Computed values

r²SCAN gives SrMgInAl2 (Imm2, No. 44) an electron-phonon coupling constant λ of 0.240 and an electron mean free path (EMFP) at 300 K of 16.74 nm.

r²SCAN gives Ti2MoSi (Ama2, No. 40) (remark: doubtful) an electron-phonon coupling constant λ of 0.896 and an electron mean free path (EMFP) at 300 K of 1.279 nm.

r²SCAN gives Y2NiZnSi2 (Pmm2) an electron-phonon coupling constant λ of 0.372 and an electron mean free path (EMFP) at 300 K of 5.913 nm.

r²SCAN predicts that LaCu5 (F-43m) has an electron-phonon coupling constant λ of 0.338 and an electron mean free path (EMFP) at 300 K of 6.795 nm.